First-principles data

| formula | symmetry | theory | remark | result |
|---|---|---|---|---|
| Mn(SO4)Cl | C2/c | r²SCAN+U | - | magnetic moment per formula unit 0.00 μB |
| CuVF6 | P-1 | r²SCAN+U | - | magnetic moment per formula unit 0.00 μB |
| MnIrBr6 | P-31m | r²SCAN+U+rVV10 | - | total magnetic moment 4.0 μB per formula unit |
| BaAg4O3 | P-6c2 | r2SCAN | - | magnetic moment 0.00 μB/formula unit |
| silver lead cadmium telluride (Ag2PbCdTe4) | I-4 | r²SCAN+rVV10 | - | net magnetic moment per f.u. 0.00 μB |
| intermetallic Co2Cu | P4/mmm | WC | another spin order may be lower | net magnetic moment 3.57 μB/formula unit |
| MoPtS3Se | Pm | LDA | - | magnetic moment 0.00 μB/formula unit |
| cesium uranium neptunium selenide (Cs3UNp2Se6) | C2/m | r²SCAN+rVV10 | - | net magnetic moment per f.u. 11.00 μB |
| zirconium oxide (Zr2O3) | P-3m1 | r2SCAN | - | total magnetic moment 0.00 μB/formula unit |
| Cr5Fe3 | Cmmm | EV93 | other calculations of this phase find no net moment | magnetic moment 6.48 μB/formula unit |
| VMoS4F | C2/m | r²SCAN+rVV10 | the magnetic order is undecided | magnetic moment 1.15 μB per formula unit |
| CaCdSe2 | P-4m2 | r²SCAN+rVV10 | - | net moment 0.00 μB/formula unit |
| titanium osmium copper telluride (Ti8OsCu2Te) | P2/c | HSE06+D3 | - | net magnetic moment 0.00 μB/formula unit |
| intermetallic Ta4Nb4CoRu | Cmmm | HSE06 | another spin order may be lower | net magnetic moment per f.u. 1.19 μB |
| cesium lithium chloride (Cs3Li2Cl5) | P-4m2 | r2SCAN | - | total magnetic moment 0.00 μB/formula unit |
| intermetallic Ni3Pt5Al8 | Pm-3m | PBE | - | magnetic moment 0.00 μB/formula unit |
| ruthenium vanadium oxide (RuV2O7) | C2/c | r²SCAN+rVV10 | - | net magnetic moment per f.u. 0.00 μB |
| Sr2CuO2Br2 | I4/mmm | r²SCAN+D4 | in its own antiferromagnetic order | magnetic moment per formula unit 0.00 μB |
| hafnium nickel antimonide (Hf3Ni3Sb4) | I-43d | HSE06 | - | net moment per formula unit 0.00 μB |
| CuPdF5 | C2/c | r²SCAN+rVV10 | - | total spin moment per formula unit 2.00 μB |
| lithium iron titanium oxide (LiFeTi2O6) | R3 | PBEsol+SOC | not the ground state | magnetic moment 5.00 μB per formula unit |
| intermetallic OsMn2Al3 | P4/mmm | WC | another spin order may be lower | net magnetic moment 4.25 μB/formula unit |
| intermetallic LaZr2Zn9 | R-3m | r2SCAN | - | net magnetic moment per f.u. 2.34 μB |
| KSi3P2 | C2/m | r²SCAN+rVV10 | - | total spin moment per formula unit 0.00 μB |
| TmIn2Sn | P4/mmm | r2SCAN | 4f moments left out | total spin moment 0.00 μB per formula unit |
| LaVI5O16 | P21/c | r²SCAN+rVV10 | - | net moment 1.00 μB/formula unit |
| MgNb2O6 | P-421m | HSE06 | - | total magnetic moment 0.00 μB/formula unit |
| MgIn2Te4 | I-4 | rev-vdW-DF2 | - | net magnetic moment 0.00 μB/formula unit |
| niobium technetium oxide (NbTcO4) | C2/m | r2SCAN | - | magnetic moment 0.00 μB per formula unit |
| Be2Si7S16 | I-42m | HSE06 | - | total magnetic moment 0.00 μB per formula unit |
| PbBi6Te10 | R-3m | r²SCAN+rVV10 | - | net moment 0.00 μB/formula unit |
| intermetallic VIrAl2 | Fm-3m | r2SCAN | - | magnetic moment 2.82 μB per formula unit |